Simulation summary

1. Ba$_2$AuGa [R3m]: r2SCAN+rVV10 quadrupole asymmetry parameter for gallium 0.00
2. MnPd4Au [Cmmm]: DFT (r2SCAN) quadrupole asymmetry parameter for manganese 1, absolute value of the nuclear quadrupole coupling constant of manganese 3.34 MHz, highest Mn NQR frequency 0.885 MHz
3. Be3Mn4Si3O12Te [P-43n]: r2SCAN+U quadrupole asymmetry parameter for tellurium 0.17
4. CaLa2C [P-3m1]: DFT (r2SCAN) quadrupole asymmetry parameter for calcium 0.00, quadrupole asymmetry parameter for lanthanum 0.00
5. LaAu2Sn [P63/mmc]: DFT (r2SCAN) quadrupole asymmetry parameter for lanthanum 0.00, highest La NQR frequency 0.613 MHz, V$_{zz}$(Sn) -9.42 ×10²¹ V/m², quadrupole asymmetry parameter for tin 0.00
6. TaVMn2Ir2Al2 [P-4m2]: DFT (r2SCAN) quadrupole asymmetry parameter for tantalum 0.00, V$_{zz}$(V) 0.08 ×10²¹ V/m², quadrupole asymmetry parameter for vanadium 0.00
7. Sc$_2$NS [P6$_3$/mmc]: DFT (r2SCAN) quadrupole asymmetry parameter for sulfur 0.00, absolute value of the nuclear quadrupole coupling constant of sulfur 5.23 MHz, highest S NQR frequency 2.62 MHz
8. CsLiIn2I8 [P-3]: r2SCAN+rVV10 quadrupole asymmetry parameter for indium 0.00, absolute value of the nuclear quadrupole coupling constant of indium 6.06 MHz, highest In NQR frequency 1.01 MHz
9. PuIr3B2 [P6/mmm]: DFT (r2SCAN) quadrupole asymmetry parameter for boron 0.02
10. ZrPtGa [P-62c]: DFT (r2SCAN) quadrupole asymmetry parameter for zirconium 1, absolute value of the nuclear quadrupole coupling constant of zirconium 21.7 MHz, highest Zr NQR frequency 5.73 MHz, V$_{zz}$(Ga) 3.17 ×10²¹ V/m², quadrupole asymmetry parameter for gallium 0.90
11. Mg3NbPt4 [P4/mmm]: DFT (r2SCAN) quadrupole asymmetry parameter for niobium 0.00
12. AgAuGa [P-6m2]: DFT (r2SCAN) quadrupole asymmetry parameter for silver 0.00, V$_{zz}$(Ga) 8.23 ×10²¹ V/m², quadrupole asymmetry parameter for gallium 0.00, absolute value of the nuclear quadrupole coupling constant of gallium 34.0 MHz, highest Ga NQR frequency 17.0 MHz
13. YbPt$_2$Si$_2$ [I4/mmm]: DFT (r2SCAN) quadrupole asymmetry parameter for silicon 0.00
14. La$_2$IrGa$_8$ [P4/mmm]: DFT (r2SCAN) quadrupole asymmetry parameter for lanthanum 0.00
15. TaNbPt [Fmm2]: DFT (r2SCAN) quadrupole asymmetry parameter for tantalum 0.90, absolute value of the nuclear quadrupole coupling constant of tantalum 294 MHz, highest Ta NQR frequency 57.4 MHz, V$_{zz}$(Nb) -3.80 ×10²¹ V/m², quadrupole asymmetry parameter for niobium 0.64
16. Ti$_5$PdPt$_4$ [P4/mmm]: DFT (r2SCAN) quadrupole asymmetry parameter for palladium 0.00